First-principles data

Within SOGGA, Ag2RbPS4 (I-42m, no. 121) is found to have a C13 of 34.95 GPa, a C33 of 44.04 GPa, a C44 of 10.06 GPa, a Poisson's ratio (Hill) of 0.368, an aggregate compressional wave velocity VP of 3.868 km/s and a transverse sound velocity vt of the polycrystalline aggregate of 1.769 km/s.
Sn3S2Se4 (P3m1) was studied in rVV10, where its C13 equals 19.40 GPa, its C33 equals 32.81 GPa, its C44 equals 9.26 GPa and its Poisson's ratio (Hill) equals 0.283.
Within DFT (PBEsol), Rb2PbF2Cl2 (I4/mmm, no. 139) is found to have a C13 of 9.53 GPa, a C33 of 35.93 GPa, a C44 of 5.89 GPa, a Poisson's ratio (Hill) of 0.301, an aggregate compressional wave velocity VP of 3.095 km/s and a transverse sound velocity vt of the polycrystalline aggregate of 1.650 km/s.
Cs2PbCl2Br2 (I4/mmm, no. 139) was studied in DFT (PBEsol), where its C13 equals 7.25 GPa, its C33 equals 30.32 GPa, its C44 equals 3.48 GPa, its Poisson's ratio (Hill) equals 0.324, its aggregate compressional wave velocity VP equals 2.506 km/s and its transverse sound velocity vt of the polycrystalline aggregate equals 1.278 km/s.
Within DFT (r2SCAN), Al2S2Te (I4_1md, no. 109) is found to have a C13 of 16.52 GPa, a C33 of 57.34 GPa, a C44 of 24.93 GPa, a Poisson's ratio (Hill) of 0.205, an aggregate compressional wave velocity VP of 4.435 km/s and a transverse sound velocity vt of the polycrystalline aggregate of 2.701 km/s.
Within DFT (PBEsol), Ta2Nb (P-3m1, no. 164) is found to have a C13 of 158.0 GPa, a C33 of 285.5 GPa, a C44 of 64.22 GPa, a Poisson's ratio (Hill) of 0.360, an aggregate compressional wave velocity VP of 4.443 km/s and a transverse sound velocity vt of the polycrystalline aggregate of 2.075 km/s.
Cd3Mg2STe4 (R3m, no. 160) was studied in DFT (PBEsol), where its C13 equals 29.06 GPa, its C33 equals 68.01 GPa, its C44 equals 11.45 GPa, its Poisson's ratio (Hill) equals 0.355, its aggregate compressional wave velocity VP equals 3.487 km/s and its transverse sound velocity vt of the polycrystalline aggregate equals 1.654 km/s.
Within rVV10, MoS2 (R-3m) is found to have a C13 of 21.05 GPa, a C33 of 66.03 GPa, a C44 of 14.92 GPa and a Poisson's ratio (Hill) of 0.214.
thallium hexafluorophosphate (R-3, no. 148) was studied in hybrid DFT (HSE06), where its C13 equals 7.96 GPa, its C33 equals 28.00 GPa, its C44 equals 3.97 GPa, its Poisson's ratio (Hill) equals 0.322, its aggregate compressional wave velocity VP equals 2.037 km/s and its transverse sound velocity vt of the polycrystalline aggregate equals 1.044 km/s.
Ti2SiGeO8 (I-4m2, no. 119) was studied in DFT (r2SCAN), where its C13 equals 177.5 GPa, its C33 equals 404.9 GPa, its C44 equals 91.98 GPa, its Poisson's ratio (Hill) equals 0.327, its aggregate compressional wave velocity VP equals 9.018 km/s and its transverse sound velocity vt of the polycrystalline aggregate equals 4.576 km/s.
AuAg2Zn (P4/mmm, no. 123) was studied in hybrid DFT (HSE06), where its C13 equals 88.07 GPa, its C33 equals 131.6 GPa, its C44 equals 41.43 GPa, its Poisson's ratio (Hill) equals 0.364, its aggregate compressional wave velocity VP equals 3.529 km/s and its transverse sound velocity vt of the polycrystalline aggregate equals 1.631 km/s.
HfTiSn2C4 (P3m1, no. 156) was studied in hybrid DFT (HSE06), where its C13 equals 84.81 GPa, its C33 equals 279.2 GPa, its C44 equals 44.93 GPa, its Poisson's ratio (Hill) equals 0.313, its aggregate compressional wave velocity VP equals 5.877 km/s and its transverse sound velocity vt of the polycrystalline aggregate equals 3.067 km/s.